Cs2PoI6 (space group No. 225), biaxially strained by +3% in the (110) plane by r2SCAN+D3(BJ) → calculated E_g (direct) 1.985 eV
Cu3Au-type Ni3Sn, evaluated at temperature T = 600 K by r2SCAN meta-GGA → cubic anharmonicity of the forces at classical thermal amplitudes as a percentage of the harmonic term 23, percentage share of four-phonon interactions in the scattering of heat-conducting phonons 20, coherences' conductivity κ_C as a percentage of total lattice thermal conductivity 5
GeS2 (space group No. 152), +1.5% biaxial strain in (0001), no Poisson relaxation by r2SCAN meta-GGA → lowest zone-center optical phonon frequency (negative if imaginary) 50.02 cm-1
La4Au9Al13 (space group No. 187) by r2SCAN meta-GGA → incompressibility 108 GPa
Ba3Sr4Ag4 (space group No. 71) by r2SCAN meta-GGA → density of states at the Fermi level 0.76 per eV per atom
KTl3Cr2O8 (space group No. 164) by r2SCAN meta-GGA → n-type DOS effective mass 2.7 m₀, N_c at 300 K 1.1e+20 cm⁻³, energy difference between the first and second conduction bands 0.00 eV, hole mass 1.6 m₀, m_dh* 1.6 m₀, hole effective density of states (Nv) at 300 K 5.2e+19 cm⁻³
Mg8InGa5 (space group I-4) by r2SCAN meta-GGA → interband imaginary permittivity ε″ at 3 eV 7.0, interband imaginary permittivity ε″ at 5 eV 1.7
AgSeO3 (space group No. 11) by DFT-LDA → calculated energy band gap 0.82 eV
Al2Mo3O12 (space group Pbcn) by HSE06 hybrid DFT → calculated smallest direct gap 5.34 eV, calculated energy gap including spin-orbit interaction 5.28 eV
WO3 (space group P21/c), interstitial Co, in the growth that favours it most by r2SCAN with HSE06 band edges (remark: further charges may be stable) → formation energy at the VBM for charge state +4 -7.17 eV, formation energy at the VBM for charge state +3 -6.05 eV, formation energy at the VBM for charge state +2 -4.75 eV, formation energy at the VBM for charge state +1 -1.94 eV, formation energy at the VBM for charge state 0 0.64 eV, formation energy at the VBM for charge state -1 3.54 eV
ordered Hg0.2Zn0.8Te (space group No. 160), uniaxial strain ε = +3% along [1-100] by Stillinger-Weber (force field) → lowest zone-center optical phonon frequency (negative if imaginary) 26.35 cm-1
BaCu3Si2 (space group No. 12) by r2SCAN meta-GGA → interband imaginary permittivity ε″ at 3 eV 9.4, interband imaginary permittivity ε″ at 5 eV 7.0
Pr2Mo4O15 (space group P-1) by r2SCAN meta-GGA → ΔE(VB1–VB2) 0.00 eV
Nb3Te4 (space group P63/m), neutral Te vacancy, site 2c at 1/3 2/3 0.25, Te-rich by r2SCAN+rVV10 → ΔE_f 3.03 eV
Ru2CoAl4 (space group No. 166) by MACE-MPA-0 (machine-learned potential) → E_form -0.51 eV per atom
Cu3VSeS3 (space group No. 160), holes by r2SCAN + SOC (remark: The undoped crystal's own electrons and holes change the coefficient by 10 μV/K or more up to 10¹⁸ per cm³ at 900 K, and the second set's often at heavier doping and lower temperature too. Those values hang on the gap, and on giving electrons and holes the same relaxation time. r2SCAN usually makes a gap too narrow. HSE06 gives these bands a gap of 1.88 eV) → peak relaxation-time-normalized power factor at 300 K 15 ×10¹⁰ W/(m K² s), peak relaxation-time-normalized power factor at 600 K 40 ×10¹⁰ W/(m K² s), peak relaxation-time-normalized power factor at 900 K 58 ×10¹⁰ W/(m K² s)
Na3WO4Cl (space group No. 129) by r2SCANh → E_form -2.27 eV per atom
Ag3Co3MnO8 (space group P2/m) by r2SCAN+U+rVV10 → interlayer slip barrier per unit area 2.11 meV/Å²
CsNdCdTe3 (space group No. 63) by r2SCAN and r2SCAN+rVV10 → total (electronic + ionic) dielectric constant 12.0
Mn2FeO5 (space group No. 63) by r2SCAN+U → plasma energy 2.19 eV, rms band velocity at the Fermi level 4.01 ×10⁵ m/s, λ × ρ_0 42.8 ×10⁻¹⁶ Ω m², minimum plasma frequency 0.45 eV, ω_p,max 3.70 eV, resistivity–mean free path product along the best axis 15.1 ×10⁻¹⁶ Ω m²
MgZn2As2 (space group P-3m1), electrons by HSE06 + SOC → peak relaxation-time-normalized power factor at 900 K with S at least 100 μV K⁻¹ in absolute value 66 ×10¹⁰ W/(m K² s)
K2ZnPo2 (space group No. 72) by HSE06 hybrid DFT → calculated energy band gap 2.04 eV
FeCrO(PO4) (space group No. 62) by r2SCAN+U → shear modulus μ 79 GPa, Young's modulus E 203 GPa
Ru2Si contact on GaP (100) by r2SCAN with HSE06 band edges (remark: this method failed a lab check: a barrier's change between two contacts on one III–V crystal; this method failed a lab check: a barrier's change between two nitrides or other such compounds on Si or Ge) → n-type Schottky barrier height 1.30 eV, p-type Schottky barrier height 0.94 eV